## HfVI6 (P-31m)
r2SCAN results
remark: not the ground state
net magnetic moment per formula unit: 3.00 μB